{"formula": "Al2PtTi3N", "sg": "Fd-3m", "xc": "r²SCAN", "avg. Bader vol. (Ti) [Å3]": 10.7, "avg. Bader vol. (Pt) [Å3]": 32.0, "avg. Bader vol. (Al) [Å3]": 9.7, "avg. Bader vol. (N) [Å3]": 12.2}
{"formula": "C20H20AgF6N4P", "sg": "I-4", "xc": "r2SCAN+rVV10", "avg. Bader vol. (Ag) [Å3]": 23.4, "avg. Bader vol. (C) [Å3]": 11.1, "avg. Bader vol. (P) [Å3]": 2.1, "avg. Bader vol. (N) [Å3]": 14.5, "avg. Bader vol. (H) [Å3]": 6.4, "avg. Bader vol. (F) [Å3]": 14.8}
{"formula": "Ga9Ru2Y3", "sg": "Immm", "xc": "r²SCAN", "avg. Bader vol. (Y) [Å3]": 15.5, "avg. Bader vol. (Ru) [Å3]": 19.7, "avg. Bader vol. (Ga) [Å3]": 17.8}
{"formula": "SnGeTe2", "sg": "R3m", "xc": "r2SCAN+rVV10", "avg. Bader vol. (Sn) [Å3]": 30.2, "avg. Bader vol. (Ge) [Å3]": 21.2, "avg. Bader vol. (Te) [Å3]": 36.7}